DFT results

Q: What does DFT (r2SCAN) give for V2W3Mo4 (P-3m1)?
A: The plasma energy ħω_p is 6.56 eV, the rms Fermi velocity ⟨v_F²⟩^(1/2) is 7.50 ×10⁵ m/s, the product of resistivity and mean free path is 9.03 ×10⁻¹⁶ Ω m², the smallest intraband plasma frequency is 6.35 eV, the ħω_p (max) is 6.66 eV and the figure of merit ρλ along the optimal transport axis is 8.94 ×10⁻¹⁶ Ω m².

Task: estimate the DFT (r2SCAN) result for SrMgPd (P-62m).
Answer: interband ε2 averaged over 800–2500 nm 42

Q: What does hybrid DFT (HSE06) give for Zn5HgSSe5 (R3)?
A: The atomic volume is 23.5 Å³ per atom.

Task: estimate the r2SCAN0 result for InAlO3 (R3m) (-3.6% biaxial strain in the (11-20) plane, other dimensions held).
Answer: calculated lowest direct bandgap 5.934 eV

Task: estimate the r2SCAN+rVV10 with HSE06 band edges result for monolayer GaTe on Ti(11-20) (remark: the sheet didn't stay whole; this method failed a lab check: a barrier's change between two contacts, against spectra).
Answer: φBn 1.201 eV and φBp 0.922 eV

Q: What does hybrid DFT (HSE06) give for CeYS2F2 (P4mm)?
A: The calculated minimum direct band gap is 1.81 eV.

Q: What does DFT (LDA) give for BaTiP2O8 (P-3)?
A: The hole effective mass mh* harmonically averaged over directions is 2.607 m0.

Q: What does DFT (LDA) give for Ba2Pt4GeSb3 (P-4m2) (remark: doubtful: it includes the strain energy of another functional's geometry)?
A: The formation enthalpy is -0.77 eV atom⁻¹.

Task: estimate the DFT (r2SCAN) result for CoGa2 (Fddd).
Answer: Re εr at 633 nm wavelength 4.2 and dielectric loss factor ε″ at 633 nm wavelength 11

Task: estimate the DFT (r2SCAN) result for Ba12Cl5F19 (P-62m).
Answer: εs 9.9

Q: What does hybrid DFT (HSE06) give for Sr5Au2N2 (C2/m)?
A: The calculated band-gap energy (incl. SOC) is 0.00 eV.

Q: What does DFT (r2SCAN) give for La5Pd2In19 (P4/mmm)?
A: The plasma energy ħω_p is 4.02 eV, the rms Fermi velocity ⟨v_F²⟩^(1/2) is 6.07 ×10⁵ m/s, the product of resistivity and mean free path is 20.2 ×10⁻¹⁶ Ω m², the smallest intraband plasma frequency is 2.57 eV, the ħω_p (max) is 4.57 eV and the figure of merit ρλ along the optimal transport axis is 15.9 ×10⁻¹⁶ Ω m².

Task: estimate the r2SCAN shifted to the HSE06 gap result for Tl4WO5 (I4/m).
Answer: calculated excess of the optical onset over the energy gap 0.28 eV, threshold energy for direct absorption of 10 per micrometer 3.34 eV, optical absorption coefficient for vertical transitions at a wavelength of 589 nm 0.00 per μm and ideal solar cell efficiency for a 0.5 μm thick absorber with direct absorption only 6.3 %

Task: estimate the DFT (r2SCAN) result for Mg2CoSn2 (P21/m).
Answer: zz component of the Co electric-field-gradient tensor in its principal axis system 1.93 ×10²¹ V/m², EFG asymmetry parameter η at the Co site 0.28, modulus of the cobalt nuclear quadrupole coupling e²Qq/h 19.6 MHz and highest Co NQR frequency 4.17 MHz

Task: estimate the DFT (r2SCAN) result for Fe64Sc7B29 glass (at.%) (remark: a learned potential made the glass).
Answer: density 6.58 g/cm³

Q: What does GFN1-xTB (tight binding) give for GaAl3P3Sb (Amm2) (remark: without LO-TO splitting)?
A: The highest optical phonon frequency at Γ is 384 1/cm.